Computed values

r2SCAN run on ZrTa3B4 (zirconium tantalum boride) [#25] finished: principal component of the electric field gradient at the zirconium site = -2.57 ×10²¹ V/m², EFG asymmetry (Zr) = 0.61, abs(CQ) for Zr = 11.0 MHz, highest zero-field quadrupole resonance frequency of the Zr nuclei = 3.09 MHz
r2SCAN run on AcVO4 (actinium vanadium oxide) [#141] finished: principal component of the electric field gradient at the actinium site = -4.66 ×10²¹ V/m², EFG asymmetry (Ac) = 0.00, principal component of the electric field gradient at the vanadium site = -4.52 ×10²¹ V/m², EFG asymmetry (V) = 0.00, abs(CQ) for V = 5.69 MHz, highest zero-field quadrupole resonance frequency of the V nuclei = 1.22 MHz
r2SCAN run on intermetallic CaPd4Bi2 [#136] finished: principal component of the electric field gradient at the calcium site = 0.68 ×10²¹ V/m², EFG asymmetry (Ca) = 0.09, abs(CQ) for Ca = 0.670 MHz, highest zero-field quadrupole resonance frequency of the Ca nuclei = 0.144 MHz, principal component of the electric field gradient at the palladium site = -2.59 ×10²¹ V/m², EFG asymmetry (Pd) = 0.00
r2SCAN+rVV10 run on Ba4GeI4 [#12] finished: principal component of the electric field gradient at the germanium site = 1.77 ×10²¹ V/m², EFG asymmetry (Ge) = 0.36, abs(CQ) for Ge = 8.39 MHz, highest zero-field quadrupole resonance frequency of the Ge nuclei = 1.38 MHz
r2SCAN+rVV10 run on C12H17NO4S [P21] finished: principal component of the electric field gradient at the nitrogen site = 2.30 ×10²¹ V/m², EFG asymmetry (N) = 0.76, abs(CQ) for N = 1.14 MHz, highest zero-field quadrupole resonance frequency of the N nuclei = 1.07 MHz, principal component of the electric field gradient at the sulfur site = -23.1 ×10²¹ V/m², EFG asymmetry (S) = 0.73
r2SCAN run on intermetallic FeRhPd2 [#59] finished: principal component of the electric field gradient at the iron site = 1.01 ×10²¹ V/m², EFG asymmetry (Fe) = 0.31, principal component of the electric field gradient at the rhodium site = -3.29 ×10²¹ V/m², EFG asymmetry (Rh) = 0.46, principal component of the electric field gradient at the palladium site = 1.48 ×10²¹ V/m², EFG asymmetry (Pd) = 0.07
r2SCAN run on Mg2Zn3Ge (magnesium zinc germanide) [#166] finished: principal component of the electric field gradient at the magnesium site = 0.28 ×10²¹ V/m², EFG asymmetry (Mg) = 0.00, abs(CQ) for Mg = 1.34 MHz, highest zero-field quadrupole resonance frequency of the Mg nuclei = 0.401 MHz, principal component of the electric field gradient at the zinc site = 4.38 ×10²¹ V/m², EFG asymmetry (Zn) = 0.29
r2SCAN run on CaAg2TiS4 [I-42m] finished: principal component of the electric field gradient at the titanium site = 0.63 ×10²¹ V/m², EFG asymmetry (Ti) = 0.00, abs(CQ) for Ti = 3.79 MHz, highest zero-field quadrupole resonance frequency of the Ti nuclei = 0.812 MHz, principal component of the electric field gradient at the sulfur site = -3.29 ×10²¹ V/m², EFG asymmetry (S) = 0.92
r2SCAN run on intermetallic SrMgZnSn2 [#119] finished: principal component of the electric field gradient at the strontium site = 2.14 ×10²¹ V/m², EFG asymmetry (Sr) = 0.00, abs(CQ) for Sr = 15.8 MHz, highest zero-field quadrupole resonance frequency of the Sr nuclei = 2.63 MHz, principal component of the electric field gradient at the magnesium site = -0.70 ×10²¹ V/m², EFG asymmetry (Mg) = 0.00
r2SCAN run on Ni2RhS4 (nickel rhodium sulfide) [#74] finished: principal component of the electric field gradient at the rhodium site = -4.36 ×10²¹ V/m², EFG asymmetry (Rh) = 0.07
r2SCAN run on intermetallic BaSr6Ca8 [#148] finished: principal component of the electric field gradient at the barium site = 1.64 ×10²¹ V/m², EFG asymmetry (Ba) = 0.00, abs(CQ) for Ba = 9.37 MHz, highest zero-field quadrupole resonance frequency of the Ba nuclei = 4.69 MHz, principal component of the electric field gradient at the strontium site = -0.80 ×10²¹ V/m², EFG asymmetry (Sr) = 0.16
r2SCAN+rVV10 run on C18H10Cd2N4O12 [#12] finished: principal component of the electric field gradient at the cadmium site = -4.69 ×10²¹ V/m², EFG asymmetry (Cd) = 0.91
r2SCAN+rVV10 run on CsK2VBr8 (cesium potassium vanadium bromide) [#10] finished: principal component of the electric field gradient at the cesium site = 3.00 ×10²¹ V/m², EFG asymmetry (Cs) = 0.16, abs(CQ) for Cs = 0.249 MHz, highest zero-field quadrupole resonance frequency of the Cs nuclei = 0.053 MHz, principal component of the electric field gradient at the potassium site = -1.01 ×10²¹ V/m², EFG asymmetry (K) = 0.25
r2SCAN run on intermetallic Y2Ru2Ga [#71] finished: principal component of the electric field gradient at the yttrium site = -7.79 ×10²¹ V/m², EFG asymmetry (Y) = 0.38, principal component of the electric field gradient at the ruthenium site = -8.08 ×10²¹ V/m², EFG asymmetry (Ru) = 0.21, abs(CQ) for Ru = 89.9 MHz, highest zero-field quadrupole resonance frequency of the Ru nuclei = 26.7 MHz
r2SCAN run on intermetallic Y4Fe4Ga [#12] finished: principal component of the electric field gradient at the gallium site = 7.92 ×10²¹ V/m², EFG asymmetry (Ga) = 0.16, abs(CQ) for Ga = 32.8 MHz, highest zero-field quadrupole resonance frequency of the Ga nuclei = 16.5 MHz
r2SCAN run on intermetallic CaCu9Al4 [#140] finished: principal component of the electric field gradient at the calcium site = -0.14 ×10²¹ V/m², EFG asymmetry (Ca) = 0.00, abs(CQ) for Ca = 0.139 MHz, highest zero-field quadrupole resonance frequency of the Ca nuclei = 0.030 MHz, principal component of the electric field gradient at the aluminum site = -1.51 ×10²¹ V/m², EFG asymmetry (Al) = 0.16
r2SCAN run on intermetallic CrFe7Al4 [#164] finished: principal component of the electric field gradient at the chromium site = 2.20 ×10²¹ V/m², EFG asymmetry (Cr) = 0.00, abs(CQ) for Cr = 7.97 MHz, highest zero-field quadrupole resonance frequency of the Cr nuclei = 3.99 MHz
r2SCAN run on Na4Pa3NbN8 (sodium protactinium niobium nitride) [#166] finished: principal component of the electric field gradient at the protactinium site = 71.9 ×10²¹ V/m², EFG asymmetry (Pa) = 0.02, principal component of the electric field gradient at the niobium site = 6.82 ×10²¹ V/m², EFG asymmetry (Nb) = 0.00, abs(CQ) for Nb = 52.8 MHz, highest zero-field quadrupole resonance frequency of the Nb nuclei = 8.80 MHz
r2SCAN+rVV10 run on Rb3GdI6 [C2] finished: principal component of the electric field gradient at the gadolinium site = 1.54 ×10²¹ V/m², EFG asymmetry (Gd) = 0.99, abs(CQ) for Gd = 47.2 MHz, highest zero-field quadrupole resonance frequency of the Gd nuclei = 27.2 MHz
r2SCAN run on Ba2PdPt4Ge3 (barium palladium platinum germanide) [#115] finished: principal component of the electric field gradient at the barium site = -1.94 ×10²¹ V/m², EFG asymmetry (Ba) = 0.33, abs(CQ) for Ba = 11.1 MHz, highest zero-field quadrupole resonance frequency of the Ba nuclei = 5.64 MHz, EFG asymmetry (Pd) = 0.00
r2SCAN run on TbNiGa4 [Cmcm] finished: principal component of the electric field gradient at the nickel site = -1.72 ×10²¹ V/m², EFG asymmetry (Ni) = 0.24, abs(CQ) for Ni = 6.74 MHz, highest zero-field quadrupole resonance frequency of the Ni nuclei = 3.40 MHz
r2SCAN+rVV10 run on ordered Ba0.5Sr1.5Cu [#12] finished: principal component of the electric field gradient at the barium site = -4.97 ×10²¹ V/m², EFG asymmetry (Ba) = 0.51, abs(CQ) for Ba = 28.3 MHz, highest zero-field quadrupole resonance frequency of the Ba nuclei = 14.8 MHz
r2SCAN run on Ba2Pd6SnSb [C2/m] finished: principal component of the electric field gradient at the barium site = 4.36 ×10²¹ V/m², EFG asymmetry (Ba) = 0.31, abs(CQ) for Ba = 24.9 MHz, highest zero-field quadrupole resonance frequency of the Ba nuclei = 12.6 MHz, principal component of the electric field gradient at the tin site = -19.3 ×10²¹ V/m², EFG asymmetry (Sn) = 0.53
r2SCAN run on Nb2Ga3Ge [C2/m] finished: principal component of the electric field gradient at the germanium site = 7.96 ×10²¹ V/m², EFG asymmetry (Ge) = 0.07, abs(CQ) for Ge = 37.7 MHz, highest zero-field quadrupole resonance frequency of the Ge nuclei = 6.28 MHz